| Formula | Space group | Theory | Magnetic moment [μB/formula unit] |
|---|---|---|---|
| BaPbLaFeO6 | P1 | HSE06 | 0.00 |
| β-As2Te3 | R-3m | r2SCAN+rVV10 | 0.00 |